DFT results

LaOI [P4/nmm] / rev-vdW-DF2 / volume of the conventional unit cell 157.2 Å³ / number of formula units Z 2 / volume per atom 26.20 Å³
Ca6Ni2Sn7 [C2/m] / GGA-PBE / unit-cell volume 795.0 Å³ / number of atoms in the cell 30
TaNb4 [I4/m] / GGA-PBEsol / conventional cell volume 175.0 Å³ / number of formula units Z 2 / volume per atom 17.50 Å³
Y3ScSi6N8O6 [Cm] / GGA-PBEsol / conventional cell volume 551.1 Å³ / number of formula units Z 2
In4As3P [P-43m] / r2SCAN+rVV10 / cell volume V 219.4 Å³ / number of formula units Z 1
CdGeN2 [I-42d] / HSE06 hybrid DFT / conventional cell volume (Z = 4) 207.9 Å³ / volume per atom 12.99 Å³
Mg4Te3S [Cm] / PET-MAD-S 1.6 (machine-learned potential) / cell volume V 489.6 Å³ / number of formula units Z 2
BAl4Sb3As2 [R3m] / r2SCAN meta-GGA / unit-cell volume (hexagonal axes) 752.6 Å³ / number of atoms in the cell 30 / volume per atom 25.09 Å³
Mg4GeSiO8 [P3m1] / GGA-PBEsol / unit cell volume 150.3 Å³ / number of formula units Z 1
In2Te5 [I4/m] / MACE-MPA-0 (machine-learned potential) / unit cell volume (14 atoms) 515.2 Å³
Sc3NiAu2 [P4/mmm] / r2SCAN meta-GGA / conventional cell volume 108.7 Å³ / number of atoms in the cell 6
InSc2N3 [Immm] / GGA-PBEsol / cell volume 140.0 Å³ / number of atoms in the cell 12 / volume per atom 11.67 Å³